Simulation summary

- InPS₄ (space group #14): r2SCAN+rVV10 occupation n_5s per In atom 0.9, occupied In 5s band center relative to the valence band maximum -6.07 eV, occupation n_5p per In atom 1.5, occupation n_3p per P atom 2.8, occupation n_3p per S atom 4.5, occupied S 3p band center relative to the valence band maximum -2.37 eV
- Y₅Bi₂Sb₂ (space group #64): r2SCAN+rVV10 occupation n_5s per Sb atom 1.5, mean energy of the filled antimony 5s states measured from the Fermi level -10.11 eV, occupation n_5p per Sb atom 3.8, mean energy of the filled antimony 5p states measured from the Fermi level -3.38 eV
- C₁₇H₁₉NO₃ (space group #4): r2SCAN+rVV10 occupation n_2p per N atom 3.4, occupied N 2p band center relative to the valence band maximum -6.54 eV
- KOs2O6 (space group Fd-3m): r²SCAN occupation n_3p per K atom 6.0, mean energy of the filled potassium 3p states measured from the Fermi level -13.70 eV, occupation n_5d per Os atom 5.2, mean energy of the filled osmium 5d states measured from the Fermi level -5.02 eV, occupation n_2p per O atom 4.8, mean energy of the filled oxygen 2p states measured from the Fermi level -4.52 eV
- TaPd₃Pt₄ (space group #139): r²SCAN occupation n_5d per Ta atom 3.7, mean energy of the filled tantalum 5d states measured from the Fermi level -4.04 eV, occupation n_4d per Pd atom 9.3, mean energy of the filled palladium 4d states measured from the Fermi level -2.91 eV, occupation n_5d per Pt atom 8.9, mean energy of the filled platinum 5d states measured from the Fermi level -3.52 eV
- LiAg₃O₂ (space group #72): r²SCAN occupation n_4d per Ag atom 9.7, occupied Ag 4d band center relative to the valence band maximum -3.70 eV, occupation n_2p per O atom 5.1, occupied O 2p band center relative to the valence band maximum -3.46 eV
- SrPtGe (space group #198): r²SCAN occupation n_5d per Pt atom 9.1, mean energy of the filled platinum 5d states measured from the Fermi level -3.59 eV, occupation n_4s per Ge atom 1.6, mean energy of the filled germanium 4s states measured from the Fermi level -8.85 eV, occupation n_4p per Ge atom 3.3, mean energy of the filled germanium 4p states measured from the Fermi level -3.02 eV
- Hf₂Rh₂Ag (space group #127): r²SCAN occupation n_5d per Hf atom 2.9, mean energy of the filled hafnium 5d states measured from the Fermi level -2.81 eV, occupation n_4d per Rh atom 8.3, mean energy of the filled rhodium 4d states measured from the Fermi level -3.02 eV, occupation n_4d per Ag atom 9.8, mean energy of the filled silver 4d states measured from the Fermi level -4.97 eV
- La₅RhIr₂ (space group #63): r²SCAN occupation n_5d per La atom 2.0, mean energy of the filled lanthanum 5d states measured from the Fermi level -2.20 eV, occupation n_4f per La atom 0.2, mean energy of the filled lanthanum 4f states measured from the Fermi level -2.32 eV, occupation n_4d per Rh atom 8.4, mean energy of the filled rhodium 4d states measured from the Fermi level -2.64 eV
- Ba₆As₃N (space group #148): r2SCAN+rVV10 occupation n_5p per Ba atom 6.0, occupied Ba 5p band center relative to the valence band maximum -13.00 eV, occupation n_4s per As atom 1.8, occupied As 4s band center relative to the valence band maximum -8.72 eV, occupation n_4p per As atom 4.8, occupied As 4p band center relative to the valence band maximum -0.79 eV
- Ca3AuGa3Ge2 (space group P-62m): r²SCAN occupation n_4s per Ge atom 1.5, mean energy of the filled germanium 4s states measured from the Fermi level -8.44 eV, occupation n_4p per Ge atom 3.5, mean energy of the filled germanium 4p states measured from the Fermi level -2.33 eV
- BaAu2Sn (space group R-3m): r²SCAN occupation n_5p per Ba atom 6.0, mean energy of the filled barium 5p states measured from the Fermi level -13.89 eV, occupation n_5d per Au atom 9.8, mean energy of the filled gold 5d states measured from the Fermi level -4.57 eV, occupation n_5s per Sn atom 1.7, mean energy of the filled tin 5s states measured from the Fermi level -7.34 eV
- VRh6Ga5 (space group Cmmm): r²SCAN occupation n_3d per V atom 3.7, mean energy of the filled vanadium 3d states measured from the Fermi level -1.84 eV, occupation n_4d per Rh atom 8.4, mean energy of the filled rhodium 4d states measured from the Fermi level -3.24 eV, occupation n_4s per Ga atom 1.0, mean energy of the filled gallium 4s states measured from the Fermi level -8.16 eV
- Ni3Cu2Zn2 (space group C2/m): r²SCAN occupation n_3d per Ni atom 9.0, mean energy of the filled nickel 3d states measured from the Fermi level -1.76 eV, occupation n_3d per Cu atom 9.8, mean energy of the filled copper 3d states measured from the Fermi level -3.23 eV, occupation n_3d per Zn atom 10, mean energy of the filled zinc 3d states measured from the Fermi level -7.57 eV
- PdAu₅Zn₂ (space group #55): r²SCAN occupation n_4d per Pd atom 9.5, mean energy of the filled palladium 4d states measured from the Fermi level -2.91 eV, occupation n_5d per Au atom 9.8, mean energy of the filled gold 5d states measured from the Fermi level -4.88 eV, occupation n_3d per Zn atom 10, mean energy of the filled zinc 3d states measured from the Fermi level -7.79 eV
- La3CoAl3Ge2 (space group P-62m): r²SCAN occupation n_3p per Al atom 2.0, mean energy of the filled aluminum 3p states measured from the Fermi level -2.92 eV, occupation n_4s per Ge atom 1.3, mean energy of the filled germanium 4s states measured from the Fermi level -8.38 eV, occupation n_4p per Ge atom 2.9, mean energy of the filled germanium 4p states measured from the Fermi level -2.25 eV
- BaAg2GaF8 (space group P-1): r²SCAN occupation n_4d per Ag atom 9.6, occupied Ag 4d band center relative to the valence band maximum -1.84 eV, occupation n_5p per Ba atom 5.9, occupied Ba 5p band center relative to the valence band maximum -10.59 eV, occupation n_4s per Ga atom 0.4, occupied Ga 4s band center relative to the valence band maximum -6.86 eV
- Ag6MnCl12 (space group R-3): r2SCAN+U+rVV10 occupation n_4d per Ag atom 9.7, mean energy of the filled silver 4d states measured from the Fermi level -2.82 eV, occupation n_3d per Mn atom 5.1, mean energy of the filled manganese 3d states measured from the Fermi level -3.76 eV, occupation n_3p per Cl atom 5.5, mean energy of the filled chlorine 3p states measured from the Fermi level -2.80 eV
- calcium sulfoaluminate (space group #82): r²SCAN occupation n_3p per Al atom 0.7, occupied Al 3p band center relative to the valence band maximum -2.56 eV, occupation n_3p per S atom 1.2, occupied S 3p band center relative to the valence band maximum -5.88 eV, occupation n_2p per O atom 5.2, occupied O 2p band center relative to the valence band maximum -1.77 eV
- Sr₄La₂Bi₃O₂ (space group #139): r2SCAN+rVV10 occupation n_6p per Bi atom 4.5, mean energy of the filled bismuth 6p states measured from the Fermi level -2.71 eV, occupation n_2p per O atom 5.1, mean energy of the filled oxygen 2p states measured from the Fermi level -5.17 eV
- double perovskite Sr₂InTaO₆: r²SCAN occupation n_2p per O atom 5.1, occupied O 2p band center relative to the valence band maximum -1.64 eV
- TlMoOI4 (space group C2): r2SCAN+U+rVV10 occupation n_6s per Tl atom 2.0, occupied Tl 6s band center relative to the valence band maximum -4.16 eV, occupation n_6p per Tl atom 0.8, occupied Tl 6p band center relative to the valence band maximum -2.30 eV, occupation n_4d per Mo atom 4.2, occupied Mo 4d band center relative to the valence band maximum -4.04 eV
- RbB₅O₆(OH)₄·2H₂O (space group #41): r2SCAN+rVV10 occupation n_2p per O atom 4.9, occupied O 2p band center relative to the valence band maximum -2.75 eV
- V₂Ni₉Sb (space group #123): r²SCAN occupation n_5p per Sb atom 3.7, mean energy of the filled antimony 5p states measured from the Fermi level -5.33 eV
- AgAlGeTe₄ (space group #82): r2SCAN+rVV10 occupation n_4d per Ag atom 9.9, occupied Ag 4d band center relative to the valence band maximum -3.75 eV, occupation n_3p per Al atom 1.9, occupation n_4s per Ge atom 1.4, occupied Ge 4s band center relative to the valence band maximum -9.29 eV, occupation n_4p per Ge atom 2.5
- Co₂WGa (space group #123): r²SCAN occupation n_3d per Co atom 7.8, mean energy of the filled cobalt 3d states measured from the Fermi level -2.65 eV, occupation n_5d per W atom 5.0, mean energy of the filled tungsten 5d states measured from the Fermi level -3.25 eV, occupation n_4s per Ga atom 1.1, mean energy of the filled gallium 4s states measured from the Fermi level -8.03 eV
- ScZn₂ (space group #189): r²SCAN occupation n_3d per Sc atom 2.2, mean energy of the filled scandium 3d states measured from the Fermi level -1.56 eV, occupation n_3d per Zn atom 9.9, mean energy of the filled zinc 3d states measured from the Fermi level -7.36 eV
- Sr2Cu3ZnSn4 (space group P-4m2): r²SCAN occupation n_3d per Cu atom 9.8, mean energy of the filled copper 3d states measured from the Fermi level -3.15 eV, occupation n_3d per Zn atom 10, mean energy of the filled zinc 3d states measured from the Fermi level -7.58 eV, occupation n_5s per Sn atom 1.6, mean energy of the filled tin 5s states measured from the Fermi level -7.42 eV
- MnInMoF₆ (space group #163): r2SCAN+U occupation n_4d per Mo atom 3.9, occupied Mo 4d band center relative to the valence band maximum -2.90 eV, occupation n_2p per F atom 5.6, occupied F 2p band center relative to the valence band maximum -4.90 eV
- HoFe6Ga6 (space group Immm): r²SCAN occupation n_5d per Ho atom 2.5, mean energy of the filled holmium 5d states measured from the Fermi level -2.83 eV, occupation n_3d per Fe atom 6.8, mean energy of the filled iron 3d states measured from the Fermi level -2.47 eV, occupation n_4s per Ga atom 1.2, mean energy of the filled gallium 4s states measured from the Fermi level -6.66 eV
- Ca2Mg3Ir2Ga (space group Cm): r²SCAN occupation n_5d per Ir atom 8.7, mean energy of the filled iridium 5d states measured from the Fermi level -2.27 eV, occupation n_4s per Ga atom 1.5, mean energy of the filled gallium 4s states measured from the Fermi level -6.59 eV, occupation n_4p per Ga atom 2.7, mean energy of the filled gallium 4p states measured from the Fermi level -2.99 eV
- Cu₃Ga (space group #221): r²SCAN occupation n_3d per Cu atom 9.7, mean energy of the filled copper 3d states measured from the Fermi level -3.43 eV, occupation n_4s per Ga atom 1.3, mean energy of the filled gallium 4s states measured from the Fermi level -7.22 eV, occupation n_4p per Ga atom 2.8, mean energy of the filled gallium 4p states measured from the Fermi level -4.13 eV